Computed values

Task: estimate the HSE06 result for a H interstitial defect in hafnium sulfide (HfS₂) (R-3m, rhombohedral).
Answer: E(+/0) - E_VBM 1.80 eV and E_CBM - E(+/0) 0.02 eV

Q: What does r²SCAN with HSE06 band edges give for Cl on Si's site in diamond cubic Si (Fd-3m)?
A: The E(2+/+) - E_VBM is 0.21 eV, the E_CBM - E(2+/+) is 0.93 eV, the E(+/0) - E_VBM is 0.77 eV and the E_CBM - E(+/0) is 0.37 eV.